Within r2SCAN meta-GGA, Pt5K [P6/mmm] is found to have a colour CIELAB (L*) of 84, a colour CIELAB (a*) of 1, a colour CIELAB (b*) of 1 and a colour CIELAB (C*) of 1.